Task: estimate the r2SCAN+rVV10 result for Ag₂S₂O₅ (P1, triclinic).
Answer: volume of the conventional unit cell 623.2 Å³ and number of atoms in the cell 45

Task: estimate the PET-MAD-S 1.6 (machine-learned potential) result for rutile-type WO₂.
Answer: volume of the unit cell (Z = 2) 66.02 Å³

Q: What does PBEsol give for wurtzite CdTe?
A: The unit cell volume (4 atoms) is 137.5 Å³ and the volume per atom is 34.37 Å³.

Q: What does PBE give for LiLuO₂ (I4₁/amd, tetragonal)?
A: The unit cell volume is 195.9 Å³ and the number of atoms in the cell is 16.

Task: estimate the LDA result for CaAl₂Cu₄ (I4/mmm, tetragonal).
Answer: volume of the conventional unit cell 199.1 Å³ and number of atoms in the cell 14

Q: What does PBEsol give for macedonite (PbTiO₃)?
A: The cell volume is 63.39 Å³ and the number of formula units Z is 1.

Task: estimate the SevenNet-l3i5 (machine-learned potential) result for BaAuGa (Pnma, orthorhombic) (remark: doubtful: it relaxed to a cell whose proportions differ from the given one's by over 8%).
Answer: unit cell volume 329.4 Å³ and number of atoms in the cell 12

Q: What does PBE+D3(BJ) give for In₃Al₃S₂Se₄ (Cm, monoclinic)?
A: The cell volume is 614.8 Å³ and the number of formula units Z is 2.

Task: estimate the PET-OMAD-S (machine-learned potential) result for In₂GaBP₄ (Pmm2, orthorhombic).
Answer: unit cell volume 160.2 Å³ and number of formula units Z 1

Task: estimate the rev-vdW-DF2 result for Ge₃Si (C2/m, monoclinic).
Answer: unit cell volume 368.0 Å³ and number of formula units Z 4

Task: estimate the r²SCAN result for Zr₃As (P4₂/n, tetragonal).
Answer: cell volume V 664.6 Å³, number of formula units Z 8 and volume per atom 20.77 Å³

Q: What does PET-OMat-S+D3(BJ) (machine-learned potential) give for ScSbSe₂Te (R3m, rhombohedral)?
A: The unit cell volume (hexagonal axes) is 393.3 Å³ and the number of formula units Z is 3.